1. titanite-type CaGe$_2$O$_5$ (C2/c, #15), N$_{O}$, site 8f at 0.19 0.44 0.93: HSE06 transition level above valence band (+3/+2) 0.44 eV, transition level below conduction band (+3/+2) 4.19 eV, transition level above valence band (0/-1) 2.10 eV, transition level below conduction band (0/-1) 2.53 eV